Formula	Symmetry	Theory	Result
AgPb4O4Cl	P4/n	r²SCAN+rVV10	square root of the c-axis mean-square displacement (MSD) of Ag at 298 K 0.133 Å; root-mean-square displacement of silver perpendicular to the c axis at 298 K 0.140 Å; square root of the c-axis mean-square displacement (MSD) of Pb at 298 K 0.120 Å; root-mean-square displacement of lead perpendicular to the c axis at 298 K 0.118 Å; square root of the c-axis mean-square displacement (MSD) of O at 298 K 0.147 Å; root-mean-square displacement of oxygen perpendicular to the c axis at 298 K 0.134 Å
NASICON-type SrZr4(PO4)6	-	DFT (r2SCAN)	square root of the c-axis mean-square displacement (MSD) of O at 298 K 0.123 Å; root-mean-square displacement of oxygen perpendicular to the c axis at 298 K 0.118 Å